First-principles data

Formula & Symmetry & System & Functional & Remark & Result \\
\hline
wurtzite AlN & P63mc & B on Al's site next to C on N's site & r2SCAN & B_Al–C_N(+3) has rearranged away from the named sites & metastable (4+/3+) CTL above the VBM -0.30 eV \\
m-ZrO$_{2}$ & - & oxygen–zirconium divacancy & HSE06 & - & metastable (-/2-) CTL above the VBM 1.35 eV; metastable (-/2-) CTL below the CBM 3.86 eV \\
InGaZnO$_{4}$ & P2/m & complex formed by the O vacancy and a H interstitial, an ordered alloy & HSE06 & - & metastable (2+/+) CTL above the VBM 1.12 eV; metastable (2+/+) CTL below the CBM 1.87 eV \\
monoclinic HfO$_{2}$ & P2$_{1}$/c & complex formed by a substitutional Ti impurity at the Hf site and a N interstitial & HSE06 & Ti_Hf–N_i can rearrange into a lower defect & metastable (-/2-) CTL above the VBM 4.10 eV; metastable (-/2-) CTL below the CBM 1.58 eV \\
zinc-blende InP & F-43m & S on P's site next to a vacancy of P & HSE06 & - & metastable (2+/+) CTL above the VBM 0.99 eV; metastable (2+/+) CTL below the CBM 0.36 eV \\
θ-Al$_{2}$O$_{3}$ & C2/m & O vacancy & r2SCAN & - & metastable (2+/+) CTL above the VBM 2.63 eV; metastable (+/0) CTL above the VBM 2.21 eV \\
low quartz (SiO$_{2}$) & - & complex formed by a substitutional F impurity at the O site and the O vacancy & HSE06 & - & metastable (2+/+) CTL above the VBM 1.11 eV; metastable (2+/+) CTL below the CBM 6.67 eV \\
cubic Y$_{2}$O$_{3}$ & - & substitutional N impurity at the O site & HSE06 & - & metastable (4+/3+) CTL above the VBM 1.36 eV; metastable (4+/3+) CTL below the CBM 4.30 eV; metastable (3+/2+) CTL above the VBM 1.20 eV; metastable (3+/2+) CTL below the CBM 4.46 eV; metastable (2+/+) CTL above the VBM 2.06 eV; metastable (2+/+) CTL below the CBM 3.60 eV \\